First-principles data

- Zr2V3Mn (R-3m): DFT (LDA) cell volume (hexagonal axes, 18 atoms) 269.9 Å³